La2OCl3 [C2/m] / r2SCAN+rVV10 / electrons outside the atoms per formula unit 0.11